Simulation summary

Q: What does DFT-r2SCAN give for MoRu3 (Pmmn, no. 59)?
A: The resistivity times mean free path along worst axis is 9.47 ×10⁻¹⁶ Ω m².

Q: What does DFT-r2SCAN give for Ca5LaZn6 (Cmmm)?
A: The resistivity times mean free path along worst axis is 18.6 ×10⁻¹⁶ Ω m².

Q: What does DFT-r2SCAN give for MgNiPdZn (I-4m2, no. 119)?
A: The resistivity times mean free path along worst axis is 16.1 ×10⁻¹⁶ Ω m².

Task: estimate the DFT-r2SCAN result for MnP-type WP (Pnma).
Answer: resistivity times mean free path along worst axis 27.6 ×10⁻¹⁶ Ω m²